First-principles data

At the DFT-r2SCAN level, NaY2F7 in R-3m shows a density of 3.94 g/cm³, an energy above competing phases of 65 meV/atom and a cohesive energy of 5.68 eV/atom.
At the DFT-r2SCAN level, Ir1 Lu1 Pt1 Si2 in P4/nmm shows a density of 12.52 g/cm³, an energy above competing phases of -24 meV/atom, a cohesive energy of 6.42 eV/atom and a states at Fermi level of 0.27 per eV per atom.
At the DFT-r2SCAN level, Gd6 O12 W1 (0001) in R-3 shows a surface energy of 0.84 J/m².
At the r2SCAN+rVV10 level, amorphous Mg36Al35Hf29 oxide (remark: a learned potential made the glass; this method failed its lab check; its conductivities tend to be low) shows a Allen-Feldman thermal conductivity at 300 K of 1.01 W/(m K) and a thermal diffusivity at 300 K of 0.396 mm²/s.
According to DFT-r2SCAN, Au8Sn2Bi in C2/m has a states at the Fermi level of 0.37 per eV per atom.
At the DFT-r2SCAN level, Ca2 Pd3 in Immm shows a volume of 21.0 Å³ per atom.
At the DFT-r2SCAN level, lithium gadolinium tetraphosphate in C2/c shows a vibrational free energy (50 K) of 98 meV/atom, a vibrational free energy (100 K) of 97 meV/atom, a vibrational free energy (200 K) of 89 meV/atom, a vibrational free energy (298 K) of 76 meV/atom, a vibrational free energy (600 K) of 6 meV/atom and a vibrational free energy (1000 K) of -137 meV/atom.
At the DFT-r2SCAN level, Hf2Mn3Al in P63/mmc shows a nearest neighbours (Mn–Mn) of 2.51 Å, a nearest neighbours (Mn–Al) of 2.60 Å and a nearest neighbours (Hf–Mn) of 3.01 Å.
According to PET-MAD-S 1.6 (machine-learned potential), the (100) surface of LaRh4In6 in I-42m (10.3 Å film) has a surface energy of 1.51 J/m².
At the PET-OMat-S (machine-learned potential) level, Lu2 S2 Te1 in Immm shows a volume of 28.4 Å³ per atom.
At the DFT-r2SCAN level, sodium dimolybdate in Cmce (remark: without LO-TO splitting) shows a highest zone-center phonon frequency of 964 cm⁻¹.
According to DFT-PBEsol, Ag2 La2 Si1 Sn1 in P3m1 (remark: without LO-TO splitting) has a highest zone-center phonon frequency of 235 cm⁻¹.
According to r2SCAN+U, Ni1 O3 V1 in P-1 has a quadrupole coupling size (V) of 5.79 MHz and a highest NQR line (V) of 1.20 MHz.
At the HSE06+SOC level, mobile electrons in monoclinic GaAlO3 shows a highest power factor over relaxation time (300 K) of 2.4 ×10¹⁰ W/(m K² s), a highest power factor over relaxation time (600 K) of 6.8 ×10¹⁰ W/(m K² s) and a highest power factor over relaxation time (900 K) of 12 ×10¹⁰ W/(m K² s).
According to DFT-r2SCAN, Zr2Cu3Ga4 in Cmce has a field gradient Vzz (Zr) of 7.64 ×10²¹ V/m², a field gradient's asymmetry (Zr) of 0.48, a quadrupole coupling size (Zr) of 32.5 MHz and a highest NQR line (Zr) of 9.37 MHz.
At the r2SCAN+rVV10 level, hexagonal carbon (0001) grown on rhombohedral CuRhO2 (01-12) (remark: this method failed a lab check: work of separation) shows a work of separation of 0.53 J/m².